First-principles data

1. LiPdAl2 (Fm-3m): DFT (PBE) volume of the unit cell 227.6 Å³, number of atoms in the cell 16, volume per atom 14.22 Å³